## Na3RhPu3S8 (R-3m)
r²SCAN results
g(E<sub>F</sub>): 0.50 per eV per atom